First-principles data

Within r²SCAN+rVV10, Fr2EuCl4 (I4/mmm, No. 139) is found to have a unit-cell volume of 541.5 Å³, a number of formula units Z of 2 and a volume per atom of 38.68 Å³.
Within MACE-MPA-0 (machine-learned potential), pyrite-type nickel diarsenide (Pa-3, No. 205) is found to have a volume of the unit cell (Z = 4) of 191.9 Å³ and a volume per atom of 15.99 Å³.
Sc3InSe6 (R3, No. 146) was studied in PET-OMat-S (machine-learned potential), where its unit cell volume (hexagonal axes) equals 753.8 Å³ and its number of formula units Z equals 3.
Within r2SCAN, Zr2Ta3Al (Cmmm, No. 65) is found to have a volume of the unit cell (12 atoms) of 229.7 Å³.
PbSiO4 (I-4, No. 82) was studied in PBE, where its conventional cell volume (12 atoms) equals 229.0 Å³.
AgZnIn (P3m1) was studied in HSE06, where its unit cell volume equals 58.71 Å³ and its number of formula units Z equals 1.
Within HSE06, CaAgCuSi2 (F222, No. 22) is found to have a unit-cell volume of 357.0 Å³, a number of formula units Z of 4 and a volume per atom of 17.85 Å³.
Within HSE06, La2YO3 (C2/m) is found to have a volume of the unit cell (12 atoms) of 189.5 Å³.
Cs2LiAgBr2Cl2 (Pmm2, No. 25) was studied in PBEsol, where its cell volume (8 atoms) equals 249.1 Å³.
Within SevenNet-0 (machine-learned potential), Ga2Al3As5 (Imm2) is found to have a unit cell volume of 472.4 Å³ and a number of formula units Z of 2.
NaBiSeTe (R3m, No. 160) was studied in revPBE0, where its unit cell volume (hexagonal axes, Z = 3) equals 365.4 Å³.
Within LDA, zirconium titanate (I-4m2, No. 119) is found to have a unit cell volume of 150.3 Å³ and a number of atoms in the cell of 12.
Within HSE06, La2Al2SeS3 (Cm, No. 8) is found to have a volume of the conventional unit cell of 366.2 Å³, a number of formula units Z of 2 and a volume per atom of 22.89 Å³.
Within revPBE+D3, Be2CdZnTe2Se2 (Cm, No. 8) is found to have a volume of the unit cell of 375.0 Å³ and a number of formula units Z of 2.
Within MACE-MPA-0 (machine-learned potential), HfV2O6 (C2/m, No. 12) is found to have a cell volume V of 256.8 Å³, a number of formula units Z of 2 and a volume per atom of 14.27 Å³.
Within PBE, Ga5AlN6 (R3) is found to have a volume of the unit cell (hexagonal axes) of 416.5 Å³ and a number of formula units Z of 3.
Within r2SCAN, NaNpS2 (R-3m) is found to have a unit cell volume (hexagonal axes, Z = 3) of 290.0 Å³.
Cd2TaN3 (C2/m, No. 12) was studied in HSE06, where its unit cell volume equals 300.2 Å³ and its number of atoms in the cell equals 24.
Within HSE06, NaGeF2Br (P2_1/m, No. 11) is found to have a unit cell volume of 197.0 Å³ and a number of formula units Z of 2.
Within HSE06, CsBiIn2Br6 (R3) is found to have a volume of the conventional unit cell (hexagonal axes) of 1306 Å³, a number of formula units Z of 3 and a volume per atom of 43.52 Å³.
SiGe (P3m1, No. 156) was studied in optB88-vdW, where its unit cell volume (8 atoms) equals 176.8 Å³.
Within PET-OMat-S (machine-learned potential), Cd2MgS2Te (P3m1, No. 156) is found to have a unit cell volume of 170.2 Å³ and a number of atoms in the cell of 6.
Within r²SCAN+rVV10, Na3AsSe3 (P2_13, No. 198) is found to have a unit cell volume of 684.6 Å³, a number of formula units Z of 4 and a volume per atom of 24.45 Å³.
NbBi2O6 (Pbca, No. 61) was studied in PBEsol, where its unit cell volume (Z = 4) equals 484.8 Å³ and its volume per atom equals 13.47 Å³.
Within r²SCAN+U, Sr2FeSbO6 (C2/m, No. 12) is found to have a volume of the conventional unit cell (20 atoms) of 249.6 Å³ and a volume per atom of 12.48 Å³.
Within MACE-MPA-0 (machine-learned potential), PtCoSi2 (P2_1, No. 4) is found to have a unit-cell volume (8 atoms) of 101.2 Å³.
Within r2SCAN, yttrium niobate (I4_1/amd, No. 141) is found to have a conventional cell volume of 349.7 Å³ and a number of atoms in the cell of 24.
Within PBEsol, V3O (C2/m, No. 12) is found to have a unit cell volume of 87.28 Å³ and a number of atoms in the cell of 8.
In3PAs2 (I-4m2, No. 119) was studied in PET-OMAD-S (machine-learned potential), where its cell volume equals 327.2 Å³ and its number of formula units Z equals 2.
lanthanum tantalate (Cmc2_1, No. 36) was studied in r2SCAN, where its conventional cell volume equals 328.4 Å³ and its number of formula units Z equals 4.
HfTa2Nb3C6 (P4mm, No. 99) was studied in PBEsol, where its volume of the unit cell equals 134.0 Å³ and its number of atoms in the cell equals 12.
Within PET-OMAD-S (machine-learned potential), Pb2ZrSnO6 (Pmm2, No. 25) is found to have a unit cell volume of 140.5 Å³ and a number of atoms in the cell of 10.